| crystal | space group | method | result | measured |
|---|---|---|---|---|
| Ir₂VScSb₂ | Pmn2₁ | r2SCAN meta-GGA | G-modulus 66.5 GPa; Young modulus 175 GPa; Poisson ratio (ν) 0.31; crystal density 10.2 g/cm^3; B 157 GPa; A^U 0.03 | - |
| Cd₆Sc₅Li | Immm | r2SCAN meta-GGA | G-modulus 32 GPa; Young modulus 83 GPa | - |
| Au₄Ag₃Mn | I4/mmm | r2SCAN meta-GGA | G-modulus 30.6 GPa; Young modulus 84.8 GPa; Poisson ratio (ν) 0.39; crystal density 14.1 g/cm^3; B 125 GPa; A^U 1.0 | - |
| SrHf2N3 | Immm | r2SCAN meta-GGA | G-modulus 87.5 GPa; Young modulus 223 GPa; Poisson ratio (ν) 0.27; crystal density 9.21 g/cm^3; B 158 GPa; A^U 1.1 | - |
| LiSiC | P3̄m1 | r2SCAN meta-GGA | G-modulus 51 GPa; Young modulus 121 GPa | - |
| calcium sulfosilicate | Pnma | r2SCAN meta-GGA | G-modulus 40.7 GPa; Young modulus 104 GPa; Poisson ratio (ν) 0.28; crystal density 2.99 g/cm^3; B 77.3 GPa; A^U 0.26 | density 2.95 g/cm³ (silicocarnotite type, single crystal, measured density) |
| AuRh₃Sc₄ | P4/mmm | r2SCAN meta-GGA | G-modulus 53.4 GPa; Young modulus 142 GPa; Poisson ratio (ν) 0.33; crystal density 8.24 g/cm^3; B 139 GPa; A^U 0.05 | - |
| In₃ZnSc₅ | P6₃/mcm | r2SCAN meta-GGA | G-modulus 48.8 GPa; Young modulus 119 GPa; Poisson ratio (ν) 0.22; crystal density 5.26 g/cm^3; B 71.5 GPa; A^U 0.12 | - |
| Pt₄Pd₄Hf | I4/mmm | r2SCAN meta-GGA | G-modulus 69.6 GPa; Young modulus 189 GPa; Poisson ratio (ν) 0.36; crystal density 16.5 g/cm^3; B 218 GPa; A^U 0.87 | - |
| CrAsSe₃ | C2/m | r2SCAN+rVV10 | G-modulus 13 GPa; Young modulus 34 GPa | - |
| Cu₂YGe₂ | I4/mmm | r2SCAN meta-GGA | G-modulus 62 GPa; Young modulus 156 GPa | - |
| Ba8RhPd3 | C222 | r2SCAN meta-GGA | G-modulus 7.8 GPa; Young modulus 19.9 GPa; Poisson ratio (ν) 0.28; crystal density 4.66 g/cm^3; B 14.7 GPa; A^U 0.12 | - |
| Ag₅Y | F4̄3m | r2SCAN meta-GGA | G-modulus 29.2 GPa; Young modulus 79.4 GPa; Poisson ratio (ν) 0.36; crystal density 8.94 g/cm^3; B 93.8 GPa; A^U 0.06 | - |
| CrLaSe₃ | Pnma | r2SCAN meta-GGA | G-modulus 41.3 GPa; Young modulus 105 GPa; Poisson ratio (ν) 0.27; crystal density 6.23 g/cm^3; B 74.8 GPa; A^U 0.45 | - |
| RhCoYGe₂ | I4̄m2 | r2SCAN meta-GGA | G-modulus 58.4 GPa; Young modulus 152 GPa; Poisson ratio (ν) 0.30; crystal density 7.82 g/cm^3; B 127 GPa; A^U 0.17 | - |
| Pd₂Zr | I4/mmm | r2SCAN meta-GGA | G-modulus 31.0 GPa; Young modulus 87.4 GPa; Poisson ratio (ν) 0.41; crystal density 9.80 g/cm^3; B 161 GPa; A^U 42 | - |
| Al₃Pd₄Si | R3 | r2SCAN meta-GGA | G-modulus 74.3 GPa; Young modulus 195 GPa; Poisson ratio (ν) 0.31; crystal density 7.81 g/cm^3; B 170 GPa; A^U 0.06 | - |
| AuPt₂Mg₃Sc₃ | P6̄2m | r2SCAN meta-GGA | G-modulus 13.3 GPa; Young modulus 38.2 GPa; Poisson ratio (ν) 0.43; crystal density 7.62 g/cm^3; B 97.2 GPa; A^U 5.0 | - |
| Cu3Zn(OH)6Cl2 | R-3m | r2SCAN meta-GGA | G-modulus 25.1 GPa; Young modulus 67.6 GPa; Poisson ratio (ν) 0.35; crystal density 3.77 g/cm^3; B 73.6 GPa; A^U 1.5 | - |
| C₅H₃NOS | P2₁/c | r2SCAN+rVV10 | G-modulus 5.8 GPa; Young modulus 15.2 GPa; Poisson ratio (ν) 0.30; crystal density 1.56 g/cm^3; B 11.0 GPa; A^U 5.9 | - |
| ScHfNiRh | F-43m | r2SCAN meta-GGA | G-modulus 48.9 GPa; Young modulus 133 GPa; Poisson ratio (ν) 0.36; crystal density 9.75 g/cm^3; B 154 GPa; A^U 0.09 | - |
| Co₂Si₃ | P3̄m1 | r2SCAN meta-GGA | G-modulus 107 GPa; Young modulus 273 GPa; Poisson ratio (ν) 0.28; crystal density 5.81 g/cm^3; B 209 GPa; A^U 0.10 | - |
| InPt₂Eu₂ | C2/c | r2SCAN meta-GGA | G-modulus 29.4 GPa; Young modulus 78.2 GPa; Poisson ratio (ν) 0.33; crystal density 11.3 g/cm^3; B 76.2 GPa; A^U 0.13 | - |
| CoTa₃ | Pm3̄n | r2SCAN meta-GGA | G-modulus 107 GPa; Young modulus 274 GPa | - |